Measurements on I yield a heat capacity of 3.4 k_B per atom.